Computed values

compound & symmetry & theory & remark & result & observed \\
\hline
trigonal BaMg2Bi2 & P3m1, No. 156 & r2SCAN+rVV10 & - & volumetric mass density 5.49 g/cm3; E_coh 2.69 eV/atom & BaMg2Bi2 (Al2CaSi2 type, P-3m1): density 5.95 g/cm³ (X-ray density) \\
cubic GeWO4 & P2_13, No. 198 & r2SCAN meta-GGA & - & volumetric mass density 5.48 g/cm3; energy relative to competing phases 120 meV atom⁻¹; E_coh 5.76 eV/atom & - \\
tetragonal Al2ZrS5 & I-4m2, No. 119 & r2SCAN+rVV10 & - & volumetric mass density 3.13 g/cm3; energy relative to competing phases 21 meV atom⁻¹; E_coh 5.05 eV/atom & - \\
monoclinic Ag2ZnSnTe3Se & Cm, No. 8 & r2SCAN+rVV10 & - & volumetric mass density 5.94 g/cm3; energy relative to competing phases 74 meV atom⁻¹; E_coh 2.97 eV/atom; density of states at the Fermi energy 0.01 per eV per atom & - \\
monoclinic NaAgFe2S4 & Pc, No. 7 & r2SCAN meta-GGA & - & volumetric mass density 3.32 g/cm3; E_coh 3.66 eV/atom & - \\
orthorhombic NH4PbI3 & Pnma, No. 62 & r2SCAN+rVV10 & - & volumetric mass density 4.79 g/cm3 & - \\
triclinic Na4Li2CaPdSc2O8 & P-1, No. 2 & r2SCAN+rVV10 & - & volumetric mass density 3.54 g/cm3; E_coh 4.94 eV/atom & - \\
monoclinic In2CrF8 & C2/m, No. 12 & r2SCAN+U & elastically unstable & volumetric mass density 4.90 g/cm3 & - \\
Ba2Pd4In3Ga & P-4m2 & r2SCAN meta-GGA & - & volumetric mass density 7.71 g/cm3 & - \\
tetragonal RhIrAl2 & P4/mmm, No. 123 & r2SCAN meta-GGA & - & volumetric mass density 10.90 g/cm3; energy relative to competing phases -1 meV atom⁻¹; E_coh 6.04 eV/atom; density of states at the Fermi energy 0.26 per eV per atom & - \\
glassy aluminum hafnium magnesium oxynitride (Hf/(Al+Hf+Mg) = 0.34, Mg/(Al+Hf+Mg) = 0.11, N/(N+O) = 0.05) & - & r2SCAN+rVV10 & a learned potential made the glass & gravimetric density 5.877 g/cm3; Young's modulus of elasticity 152.784 GPa; mean cationic coordination number ⟨CN⟩ 5.197; average bond distance 1.960 Å; formation energy -3.281 eV/atom & - \\
monoclinic Al2VO5 & C2/c, No. 15 & r2SCAN meta-GGA & - & volumetric mass density 4.18 g/cm3; energy relative to competing phases 47 meV atom⁻¹; E_coh 6.27 eV/atom & - \\
orthorhombic HfRhPt & Imm2, No. 44 & r2SCAN meta-GGA & - & volumetric mass density 15.95 g/cm3; mean NN distance 2.759 Å; a 3.032 Å; lattice parameter b 3.633 Å; lattice parameter c 9.008 Å; average distance from the Hf site to its 12 nearest neighbors 2.863 Å & - \\
cubic BaHg3Fe2Os2O12 & Pn-3, No. 201 & r2SCAN+rVV10 & - & volumetric mass density 9.98 g/cm3; energy relative to competing phases 61 meV atom⁻¹; E_coh 4.58 eV/atom & - \\
glassy silicon magnesium oxynitride (Mg/(Si+Mg) = 0.35, N/(N+O) = 0.56) & - & r2SCAN+rVV10 & a learned potential made the glass & gravimetric density 2.897 g/cm3; Young's modulus of elasticity 169.504 GPa; mean cationic coordination number ⟨CN⟩ 4.227; average bond distance 1.851 Å; formation energy -1.916 eV/atom & - \\
tetragonal V5W3Pd4 & I4mm, No. 107 & DFT (PBEsol) & - & volumetric mass density 11.98 g/cm3; mean NN distance 2.598 Å; a 4.245 Å; lattice parameter c 18.95 Å; average distance between V and its 8 nearest neighbours 2.589 Å; average distance between W and its 8 nearest neighbours 2.637 Å & - \\
monoclinic RaV4O8 & C2/m, No. 12 & r2SCAN+U & - & volumetric mass density 4.75 g/cm3; energy relative to competing phases 91 meV atom⁻¹ & - \\
tetragonal CdNiOS & P4/nmm, No. 129 & r2SCAN meta-GGA & - & volumetric mass density 5.925 g/cm3; mean NN distance 2.253 Å; a 3.750 Å; lattice parameter c 8.737 Å; average distance from the Ni site to its 4 nearest neighbors 1.914 Å & - \\
Lu3Pd4 & R-3 & r2SCAN+rVV10 & - & volumetric mass density 11.87 g/cm3; energy relative to competing phases -7 meV atom⁻¹; E_coh 5.47 eV/atom; density of states at the Fermi energy 0.36 per eV per atom & - \\
orthorhombic TiS2 & Pca2_1, No. 29 & r2SCAN meta-GGA & - & volumetric mass density 3.556 g/cm3; mean NN distance 2.369 Å; a 6.070 Å; lattice parameter b 5.863 Å; lattice parameter c 5.878 Å; average distance from the Ti site to its 7 nearest neighbors 2.506 Å & TiS2 (P-3m1): density 3.24 g/cm³ \\
tetragonal YCuOTe & P4/nmm, No. 129 & DFT (PBEsol) & - & volumetric mass density 6.827 g/cm3; mean NN distance 2.436 Å; a 3.946 Å; lattice parameter c 9.247 Å; average distance from the Te site to its 4 nearest neighbors 2.628 Å & - \\
hexagonal SmAuPb & P6_3/mmc, No. 194 & r2SCAN meta-GGA & - & volumetric mass density 12.00 g/cm3; energy relative to competing phases 180 meV atom⁻¹; density of states at the Fermi energy 0.40 per eV per atom & - \\
trigonal LiMnOs3 & P-3m1, No. 164 & r2SCAN meta-GGA & - & volumetric mass density 14.31 g/cm3; E_coh 5.80 eV/atom; density of states at the Fermi energy 0.47 per eV per atom & - \\
tetragonal ordered Mg0.75Zn0.25Se & P4/mmm, No. 123 & r2SCAN meta-GGA & - & volumetric mass density 4.711 g/cm3; mean NN distance 2.688 Å; a 3.839 Å; lattice parameter c 10.86 Å; average distance from the Se site to its 6 nearest neighbors 2.715 Å & - \\
monoclinic K2MoO4 & C2/m, No. 12 & r2SCAN+rVV10 & - & volumetric mass density 3.21 g/cm3; energy relative to competing phases -126 meV atom⁻¹; E_coh 5.05 eV/atom & density 3.105 g/cm³ (monoclinic, X-ray powder diffraction) \\
orthorhombic ordered HgTe0.25S0.75 & Pmn2_1, No. 31 & r2SCAN+rVV10 & - & volumetric mass density 7.70 g/cm3; energy relative to competing phases 46 meV atom⁻¹; E_coh 2.01 eV/atom; density of states at the Fermi energy 0.00 per eV per atom & - \\
cubic MoPd7 & Fm-3m, No. 225 & r2SCAN meta-GGA & - & volumetric mass density 11.69 g/cm3; energy relative to competing phases 103 meV atom⁻¹; E_coh 4.28 eV/atom; density of states at the Fermi energy 1.14 per eV per atom & - \\
trigonal Cu2CdS2 & P-3m1, No. 164 & r2SCAN+rVV10 & - & volumetric mass density 6.15 g/cm3; energy relative to competing phases 70 meV atom⁻¹; E_coh 3.52 eV/atom & - \\
triclinic BiCuS & P1, No. 1 & r2SCAN meta-GGA & - & volumetric mass density 7.06 g/cm3; energy relative to competing phases 75 meV atom⁻¹; E_coh 3.21 eV/atom; density of states at the Fermi energy 0.09 per eV per atom & - \\
glassy In0.2Ga0.08Se0.06S0.66 & - & r2SCAN+rVV10 & a learned potential made the glass & specific mass 3.55 g/cm3 & - \\
ZnRhF6 & R-3 & r2SCAN meta-GGA & - & volumetric mass density 4.80 g/cm3; energy relative to competing phases -38 meV atom⁻¹; E_coh 3.57 eV/atom & - \\
rhombohedral GaAl4N3As2 & R3m, No. 160 & r2SCAN meta-GGA & - & volumetric mass density 4.048 g/cm3; mean NN distance 2.082 Å; a 3.180 Å; lattice parameter c 51.94 Å; average distance from the N site to its 4 nearest neighbors 1.923 Å & - \\